DFT results

Mg$_{2}$PdSn$_{2}$ (No. 141) by r2SCAN => hull distance 19 meV/atom, E$_{coh}$ 3.20 eV/atom, density of states at the Fermi level 0.20 per eV per atom, γ$_{bare}$ 2.30 mJ/(mol K²), mass density 6.08 g/cc, spin-orbit-corrected formation energy per atom -0.387 eV/atom
NiIr$_{2}$Si$_{2}$ (No. 164) by PBEsol+DMFT => Sommerfeld coefficient 8.235 mJ/(mol K²)